Calculated properties

Calculations on Sc3CoIn3Sn2 (space group P-62m) with r2SCAN meta-GGA yield an energy above hull of 55 meV/atom, a cohesive energy of 3.83 eV/atom, a states at Fermi level of 0.34 per eV per atom, an unenhanced Sommerfeld coefficient of 7.20 mJ/(mol K²), a density of 6.66 g/cm³ and a formation energy with spin-orbit coupling of -0.438 eV/atom.

Calculations on rhombohedral HI2Pa (space group R3m) with r²SCAN+rVV10 yield an energy above hull of 0.0 meV/atom, a cohesive energy of 3.99 eV/atom, a states at Fermi level of 0.06 per eV per atom, an unenhanced Sommerfeld coefficient of 0.56 mJ/(mol K²), a density of 7.38 g/cm³ and a formation energy with spin-orbit coupling of -0.938 eV/atom.

With r2SCAN meta-GGA, we obtain for orthorhombic CuGaSe3Ti (space group Cmcm) an energy above hull of 168 meV/atom, a cohesive energy of 3.88 eV/atom, a states at Fermi level of 0.07 per eV per atom, an unenhanced Sommerfeld coefficient of 1.02 mJ/(mol K²) and a density of 5.68 g/cm³.

With r2SCAN meta-GGA, we obtain for rhombohedral Cs2F12MgPd3 (space group R-3m) an energy above hull of 31 meV/atom, a cohesive energy of 3.70 eV/atom, a states at Fermi level of 0.06 per eV per atom, an unenhanced Sommerfeld coefficient of 2.7 mJ/(mol K²) and a density of 4.60 g/cm³.

Calculations on CuPt-ordered GaInSb2 with r²SCAN+rVV10 yield an energy above hull of 24 meV/atom, a cohesive energy of 3.00 eV/atom, a states at Fermi level of 0.003 per eV per atom, an unenhanced Sommerfeld coefficient of 0.028 mJ/(mol K²), a density of 5.63 g/cm³ and a formation energy with spin-orbit coupling of -0.181 eV/atom.

Calculations on tetragonal AuGeMg2Sr (space group I4mm) with r2SCAN meta-GGA yield an energy above hull of 8 meV/atom, a cohesive energy of 3.12 eV/atom, a states at Fermi level of 0.36 per eV per atom, an unenhanced Sommerfeld coefficient of 4.25 mJ/(mol K²), a density of 5.78 g/cm³ and a formation energy with spin-orbit coupling of -0.631 eV/atom.

Calculations on rhombohedral Mn3Na4S8U (space group R-3m) with r2SCAN meta-GGA yield an energy above hull of 29 meV/atom, a cohesive energy of 4.03 eV/atom, a states at Fermi level of 0.15 per eV per atom, an unenhanced Sommerfeld coefficient of 5.8 mJ/(mol K²), a density of 3.89 g/cm³ and a formation energy with spin-orbit coupling of -1.347 eV/atom.

With r2SCAN meta-GGA, we obtain for tetragonal CrHf2Pt (space group P4/mmm) an energy above hull of 126 meV/atom, a cohesive energy of 5.98 eV/atom, a states at Fermi level of 0.63 per eV per atom, an unenhanced Sommerfeld coefficient of 5.92 mJ/(mol K²), a density of 14.54 g/cm³ and a formation energy with spin-orbit coupling of -0.509 eV/atom.

Calculations on orthorhombic O8RuTi3 (space group Immm) with r2SCAN meta-GGA yield an energy above hull of 46 meV/atom, a cohesive energy of 6.34 eV/atom, a states at Fermi level of 0.05 per eV per atom, an unenhanced Sommerfeld coefficient of 1.3 mJ/(mol K²) and a density of 4.91 g/cm³.

With r2SCAN meta-GGA, we obtain for CaPtP (space group Pmc21) an energy above hull of 0.0 meV/atom, a cohesive energy of 5.01 eV/atom, a states at Fermi level of 0.05 per eV per atom, an unenhanced Sommerfeld coefficient of 0.36 mJ/(mol K²), a density of 7.47 g/cm³ and a formation energy with spin-orbit coupling of -1.272 eV/atom.

With r2SCAN meta-GGA, we obtain for orthorhombic Ag7MgSb2Zn2 (space group Cmmm) an energy above hull of 120 meV/atom, a cohesive energy of 2.47 eV/atom, a states at Fermi level of 0.28 per eV per atom, an unenhanced Sommerfeld coefficient of 7.9 mJ/(mol K²), a density of 8.48 g/cm³ and a formation energy with spin-orbit coupling of 0.020 eV/atom.

In experiments on Li (P63/mmc), the density is 0.544 g/cm³ (hcp, 78 K, X-ray diffraction). In experiments on Li (Im-3m), the cohesive energy is 1.63 eV per atom (0 K). In experiments on Li (bcc, Im-3m), the Sommerfeld coefficient is 1.63 mJ/(mol K²). With r2SCAN meta-GGA, we obtain for hexagonal close-packed elemental lithium (Li) an energy above hull of 0.0 meV/atom, a cohesive energy of 1.58 eV/atom, a states at Fermi level of 0.46 per eV per atom, an unenhanced Sommerfeld coefficient of 1.09 mJ/(mol K²) and a density of 0.55 g/cm³.

With r2SCAN meta-GGA, we obtain for rhombohedral Al5La2Zn12 (space group R-3m) an energy above hull of 38 meV/atom, a cohesive energy of 2.55 eV/atom, a states at Fermi level of 0.32 per eV per atom, an unenhanced Sommerfeld coefficient of 14.4 mJ/(mol K²) and a density of 6.22 g/cm³.

With r2SCAN meta-GGA, we obtain for hexagonal Rh12Si7Sr2 (space group P-6) an energy above hull of 0.0 meV/atom, a cohesive energy of 5.71 eV/atom, a states at Fermi level of 0.48 per eV per atom, an unenhanced Sommerfeld coefficient of 23.5 mJ/(mol K²) and a density of 8.43 g/cm³.

Calculations on monoclinic Ca2Cu2Sn3 (space group C2/m) with r2SCAN meta-GGA yield an energy above hull of 125 meV/atom, a cohesive energy of 3.44 eV/atom, a states at Fermi level of 0.48 per eV per atom, an unenhanced Sommerfeld coefficient of 7.84 mJ/(mol K²), a density of 5.86 g/cm³ and a formation energy with spin-orbit coupling of -0.332 eV/atom.

With r2SCAN meta-GGA, we obtain for orthorhombic GaIrLa (space group Pnma) an energy above hull of 0.0 meV/atom, a cohesive energy of 5.48 eV/atom, a states at Fermi level of 0.62 per eV per atom, an unenhanced Sommerfeld coefficient of 4.41 mJ/(mol K²), a density of 10.64 g/cm³ and a formation energy with spin-orbit coupling of -0.839 eV/atom.